| formula | space group | system | functional | remark | result |
|---|---|---|---|---|---|
| Mg$_{2}$AlO$_{2}$(BO$_{3}$) | Pbam | - | r2SCAN meta-GGA | - | density ρ 3.44 g/cm3; E$_{compound}$ − E$_{competing}$ phases 2 meV/atom; E$_{coh}$ per atom 6.07 eV per atom |
| TiNbMo2 | P4/mmm | - | r2SCAN meta-GGA | - | nearest-neighbour Nb–Mo distance 2.76 Å; nearest-neighbour Ti–Mo distance 2.76 Å |
| Ga7AsSb6 | I-4m2 | - | DFT (PBEsol) | - | formation energy per atom -0.13 eV per atom |
| NbMnPt2 | P4/mmm | - | r2SCAN meta-GGA | - | asymmetry parameter η of the Nb EFG tensor 0.00; electric field gradient V$_{zz}$ at Mn 1.28 ×10²¹ V/m²; asymmetry parameter η of the Mn EFG tensor 0.00 |
| LuTaO4 | I41/a | O vacancy | r2SCAN with HSE06 band edges | further charges may be stable | charge-state transition level (+1/+2) referenced to the VBM 3.55 eV; charge-state transition level (+1/+2) under the CBM 2.46 eV; charge-state transition level (0/+1) referenced to the VBM 4.13 eV; charge-state transition level (0/+1) under the CBM 1.88 eV |
| Sc$_{5}$Mg$_{4}$Ag | P4/mmm | - | r2SCAN meta-GGA | - | slope of ln(magnetic moment) vs. ln(volume) 1.94; B 56.1 GPa |
| Au$_{2}$Al$_{2}$SeS$_{3}$ | P1 | - | DFT (PBEsol) | - | formation energy per atom -0.65 eV per atom |
| Heusler YPd$_{2}$Pb | Fm$\bar{3}$m | - | r2SCAN meta-GGA | - | ħω_p (intraband, unscreened) 5.07 eV; negative of the ratio of the real to the imaginary part of the permittivity at 633 nm 0.86; fraction of incident sunlight absorbed by an opaque specimen 41 %; luminous transmittance T$_{lum}$ for a 10 nm thin film 48 %; average interband dielectric loss factor ε″ over the 800–2500 nm band 26 |
| Ba$_{2}$WO$_{5}$ | Pnma | [001] axis strained uniaxially by +1% | r2SCAN meta-GGA | - | elastic strain energy 0.609 meV/atom; longitudinal stress in uniaxial tension (+) or compression (−) 1.238 GPa |
| Zn$_{4}$SeS$_{3}$ | R3m | F$_{\mathrm{Se}}$ defect, at the allowed chemical potentials that minimize its formation energy | r2SCAN with HSE06 band edges | further charges may be stable | E$_{form}$ at the VBM (q = +1) -0.54 eV; E$_{form}$ at the VBM (q = -1) 3.47 eV; E$_{form}$ at the VBM (q = -2) 7.03 eV |
| Ca$_{2}$BiO$_{2}$(AsO$_{4}$) | Cmc2$_{1}$ | n-type carriers | HSE06 + SOC | - | (S²σ/τ)_max at T = 300 K 9.6 ×10¹⁰ W/(m K² s); (S²σ/τ)_max at T = 600 K 19 ×10¹⁰ W/(m K² s); (S²σ/τ)_max at T = 900 K 25 ×10¹⁰ W/(m K² s) |
| CoCr$_{2}$Se$_{4}$ | C2/m | - | r2SCAN meta-GGA | - | percentage change in lattice constant a for a volume change of 1% 0.44; Δb/b (%) per 1% ΔV/V 0.29; relative change in cell parameter c (%) for a relative volume change of 1% 0.32 |
| YFe$_{2}$B$_{2}$C | I4/mmm | - | r2SCAN meta-GGA | - | electric field gradient V$_{zz}$ at Y 5.02 ×10²¹ V/m²; asymmetry parameter η of the Y EFG tensor 0.00; electric field gradient V$_{zz}$ at Fe 1.51 ×10²¹ V/m²; asymmetry parameter η of the Fe EFG tensor 0.00; electric field gradient V$_{zz}$ at B -1.52 ×10²¹ V/m²; asymmetry parameter η of the B EFG tensor 0.00 |
| VSnO4 | I41md | - | DFT (PBEsol) | doubtful: the cell and its end members may not have kept one structure | formation energy referenced to the P42/mnm phases of SnO$_{2}$ and VO$_{2}$ 76.30 meV/atom |
| La$_{2}$ZnHgHf$_{2}$As$_{6}$ | Pm | - | HSE06 hybrid DFT | - | formation energy per atom -1.01 eV per atom |
| lead sesquioxide | Cmcm | n-type carriers | r2SCAN + SOC | - | peak relaxation-time-normalized power factor at 900 K with S at least 100 μV K⁻¹ in absolute value 14 ×10¹⁰ W/(m K² s) |
| Ti$_{5}$Sn$_{2}$C$_{3}$ | R$\bar{3}$m | - | r2SCAN meta-GGA | - | G 114 GPa; Young's modulus 277 GPa; Poisson's ratio ν 0.21; density ρ 6.12 g/cm3; B 160 GPa; A$_{U}$ 0.01 |
| BaSrAu3 | Cmcm | - | r2SCAN meta-GGA | - | Im ε$_{inter}$ at ħω = 3 eV 6.4; Im ε$_{inter}$ at ħω = 5 eV 5.0 |
| Mg2MnRuAs2 | Ibam | - | r2SCAN meta-GGA | - | product of resistivity and electron mean free path along the least favourable axis 125 ×10⁻¹⁶ Ω m² |
| Cs$_{2}$InPu$_{3}$O$_{12}$ | R$\bar{3}$m | - | r2SCAN meta-GGA | - | electron effective mass in the ab plane 2.4 m₀; electron effective mass along c 3.7 m₀ |
| BaSrGe$_{3}$ | Cmcm | - | r2SCAN meta-GGA | - | theoretical energy gap 0.00 eV |
| MgYPdAu | F$\bar{4}$3m | - | DFT (PBEsol) | - | elastic stiffness coefficient c$_{44}$ 20.15 GPa; Poisson's ratio (Voigt–Reuss–Hill average) 0.400; longitudinal sound velocity v$_{l}$ (polycrystalline) 3.725 km s⁻¹; polycrystalline transverse sound velocity 1.523 km s⁻¹; Debye characteristic temperature from elastic data 191.5 K |
| tin niobate | R3m | - | r2SCAN meta-GGA | - | n(O 2p) per atom summed over filled states 4.8; VBM-referenced center of mass of the occupied O 2p partial DOS -2.98 eV |
| Ba$_{4}$InNbO$_{8}$ | Cmmm | T = 300 K | r2SCAN meta-GGA | - | heat-carrier mean free path (median) 32 nm; v$_{median}$ of heat-carrying phonons 2.6 km s⁻¹; median τ$_{ph}$ (heat carriers) 9.6 ps |